Calculated properties

Crystal  Symmetry  Functional  Result
HfTa2C3  C2/m  PET-OMAD-S (machine-learned potential)  unit cell volume (Z = 2) 135.7 Å³
Ta2Mo2O11  C2/m  r2SCAN+rVV10  unit cell volume 388.5 Å³; number of atoms in the cell 30; volume per atom 12.95 Å³
ordered Rb0.25K0.75F  Pm-3m  rSCAN  unit cell volume (8 atoms) 156.3 Å³
MgNi3Be2  P6/mmm  DFT-r2SCAN  unit cell volume (6 atoms) 67.44 Å³